Ca4O3F2 [C2/m], temperature: 600 K | DFT (r2SCAN) | phonon thermal conductivity along the a axis 3.3 W/m·K | lattice thermal conductivity along [010] 5.1 W/m·K | lattice thermal conductivity κ_l in the c direction 3.4 W/m·K
CaZnOS [P63mc], at 300 K | DFT (r2SCAN) | κ_L 7.1 W/m·K | κ_lat without phonon-isotope scattering 7.2 W/m·K | lattice thermal conductivity at a grain size of 100 nm 4.8 W/m·K | thermal diffusivity of the lattice 3.4 mm²/s | C_V 2.08 MJ/(m³ K) | heat-capacity-weighted anharmonic linewidth (% of frequency) 1.7